Calculated properties

Boltzmann equation in r2SCAN+rVV10 predicts that Zn3BeTe4 (space group I-42m) (temperature: 300) has a direction-averaged lattice thermal conductivity κL at room temperature from dispersion-corrected r2SCAN of 16.0 W/(m·K), a 300 K lattice thermal conductivity (LTC) in the lowest-κ direction from r2SCAN Boltzmann transport calculations of 15.27 W/(m·K), a highest-to-lowest directional ratio of lattice thermal conductivity κl at room temperature obtained by solving the BTE with r2SCAN force constants of 1.07, a mean ratio of phonon line width to phonon frequency at room temperature (DFT-BTE, r2SCAN) of 0.69 % and a r2SCAN BTE coherent share of κ_lat at room temperature of 0.56 %.
Boltzmann equation in r2SCAN+rVV10 gives AgP2 (space group P21/c) (temperature: 300) a direction-averaged lattice thermal conductivity κL at room temperature from dispersion-corrected r2SCAN of 1.14 W/(m·K), a 300 K lattice thermal conductivity (LTC) in the lowest-κ direction from r2SCAN Boltzmann transport calculations of 0.74 W/(m·K), a highest-to-lowest directional ratio of lattice thermal conductivity κl at room temperature obtained by solving the BTE with r2SCAN force constants of 2.07, a mean ratio of phonon line width to phonon frequency at room temperature (DFT-BTE, r2SCAN) of 2.90 % and a r2SCAN BTE coherent share of κ_lat at room temperature of 16.00 %.
Boltzmann equation in r2SCAN+rVV10 gives Cu2In2Te3I2 (space group C2) (temperature: 300) a direction-averaged lattice thermal conductivity κL at room temperature from dispersion-corrected r2SCAN of 1.99 W/(m·K), a 300 K lattice thermal conductivity (LTC) in the lowest-κ direction from r2SCAN Boltzmann transport calculations of 1.74 W/(m·K), a highest-to-lowest directional ratio of lattice thermal conductivity κl at room temperature obtained by solving the BTE with r2SCAN force constants of 1.34, a mean ratio of phonon line width to phonon frequency at room temperature (DFT-BTE, r2SCAN) of 3.20 % and a r2SCAN BTE coherent share of κ_lat at room temperature of 4.00 %.
Boltzmann equation in r2SCAN+rVV10 predicts that W2TeSeS2 (space group Pm) (temperature: 300) has a direction-averaged lattice thermal conductivity κL at room temperature from dispersion-corrected r2SCAN of 32.08 W/(m·K), a 300 K lattice thermal conductivity (LTC) in the lowest-κ direction from r2SCAN Boltzmann transport calculations of 2.18 W/(m·K), a highest-to-lowest directional ratio of lattice thermal conductivity κl at room temperature obtained by solving the BTE with r2SCAN force constants of 24.42, a mean ratio of phonon line width to phonon frequency at room temperature (DFT-BTE, r2SCAN) of 0.20 % and a r2SCAN BTE coherent share of κ_lat at room temperature of 0.05 %.